Crystal  Space group  Functional  Result
AgCd$_2$GaSe$_4$  No. 82  PET-OMat-S (machine-learned potential)  conventional cell volume (16 atoms) 444.9 Å³
YAlN$_2$  No. 123  PBEsol  conventional cell volume 47.59 Å³; number of atoms in the cell 4; volume per atom 11.90 Å³
Nb2V2Pt  Cm  PET-MAD-S 1.6 (machine-learned potential)  conventional cell volume 155.7 Å³; number of formula units Z 2
NiAs-type SnCu  No. 194  LDA  conventional cell volume 70.84 Å³; number of formula units Z 2
Ta$_3$B$_2$  No. 127  r2SCAN+SOC  conventional cell volume (Z = 2) 125.5 Å³; volume per atom 12.55 Å³
AgAu2BiO  Imma  r2SCAN+rVV10  conventional cell volume (20 atoms) 422.8 Å³
Al$_{23}$O$_{27}$N$_5$  No. 160  r2SCAN  conventional cell volume (hexagonal axes) 1513 Å³; number of formula units Z 3; volume per atom 9.170 Å³
In2GaTe3  C2/m  PBEsol  conventional cell volume (Z = 4) 664.5 Å³; volume per atom 27.69 Å³
Ti$_5$GeSi$_2$  No. 140  SevenNet-0 (machine-learned potential)  conventional cell volume (32 atoms) 505.9 Å³
Hf$_3$ZrO$_8$  No. 10  PBEsol  conventional cell volume 150.5 Å³; number of atoms in the cell 12
rocksalt lithium hydride  -  r2SCAN+D3(BJ)  conventional cell volume (8 atoms) 62.41 Å³; volume per atom 7.801 Å³
Cd$_4$S$_3$Se  No. 139  r2SCAN  conventional cell volume 335.3 Å³; number of atoms in the cell 16
SnGeO$_4$  No. 65  LDA  conventional cell volume 129.2 Å³; number of formula units Z 2; volume per atom 10.77 Å³
Ni4GeSi3  Pm  MACE-MPA-0 (machine-learned potential)  conventional cell volume 99.76 Å³; number of atoms in the cell 8
wurtzite zinc oxide  -  PET-OMat-S (machine-learned potential)  conventional cell volume (4 atoms) 49.64 Å³
Al$_2$NP  No. 156  PET-MAD-S 1.6+D3(BJ) (machine-learned potential)  conventional cell volume 58.87 Å³; number of atoms in the cell 4
Sr$_3$GeSe$_4$  No. 221  revPBE  conventional cell volume (8 atoms) 243.3 Å³
BiCu$_2$O$_4$  No. 88  r2SCAN+U  conventional cell volume 325.1 Å³; number of formula units Z 4
RbPu$_3$O$_9$  No. 2  r2SCAN+U  conventional cell volume 231.7 Å³; number of atoms in the cell 13
ZrPtGe  No. 216  PET-OMat-S (machine-learned potential)  conventional cell volume 238.9 Å³; number of atoms in the cell 12; volume per atom 19.90 Å³
indium phosphide  No. 166  SevenNet-l3i5 (machine-learned potential)  conventional cell volume (hexagonal axes) 324.6 Å³; number of atoms in the cell 12
Cd$_2$SeTe  No. 129  r2SCAN+rVV10  conventional cell volume 202.9 Å³; number of formula units Z 2
Li$_8$Ge  No. 139  LDA  conventional cell volume (Z = 2) 299.1 Å³
MgPt$_4$Zn$_3$  No. 139  r2SCAN  conventional cell volume 231.0 Å³; number of atoms in the cell 16; volume per atom 14.44 Å³